Calculated properties

MoTaTi$_{4}$Zr$_{2}$Ge$_{4}$ (I4mm) by HSE06 => ΔH$_{f}$ -0.58 eV atom⁻¹
ordered FeTe$_{0.5}$S$_{1.5}$ (Pm) by HSE06 => calculated bandgap energy 0.00 eV
trigonal InNa$_{3}$Cl$_{6}$, Te substitutional on Cl, site fraction 1/24 by r2SCAN => ΔE$_{sub}$ 3.17 eV
Au$_{2}$PdNi (P4/mmm) by r2SCAN => ρλ along the worst axis 20.9 ×10⁻¹⁶ Ω m²
ordered AgCl$_{0.75}$Br$_{0.25}$ (I-42m) by r2SCAN => directional harmonic mean hole mass ⟨1/m$_{h}$*⟩⁻¹ 0.851 m0
Ta2NbSb (P42/mmc) by r2SCAN => Re(ε) at 633 nm 5.8, ε″(633 nm) 25
titania-II (Pbcn) by r2SCAN => explicit (electron-phonon) part of the temperature derivative of the energy gap at 300 K -0.48 meV/K, band gap ZPR at fixed lattice parameters -492 meV, vibrational correction to the static bandgap at 300 K without lattice expansion -549 meV
PtMg$_{2}$Sr (Cmcm) by PBEsol with spin–orbit coupling => maximum phonon energy 34 meV
SnCa$_{5}$S$_{6}$ (C2/m) by r2SCAN => shortest Ca–S bond length 2.82 Å, shortest Sn–S bond length 2.91 Å
C$_{9}$H$_{8}$N$_{2}$O$_{7}$ (Fdd2) by r2SCAN+rVV10 => electric field gradient V$_{zz}$ at N 12.4 ×10²¹ V/m², EFG asymmetry parameter η at the N site 0.85, N quadrupolar coupling magnitude 6.14 MHz, max. NQR freq. (N) 5.91 MHz
NiTa (P4/nmm), +0.75% isotropic strain within the (001) plane by PET-MAD-S 1.6 (machine-learned potential) => lowest zone-centre optic mode frequency (negative when imaginary) 131.9 1/cm
Pd$_{2}$Lu$_{5}$Sb (I4/mcm) by r2SCAN => mean Bader atomic volume of lutetium 18.1 Å3, mean Bader atomic volume of palladium 29.4 Å3, mean Bader atomic volume of antimony 39.2 Å3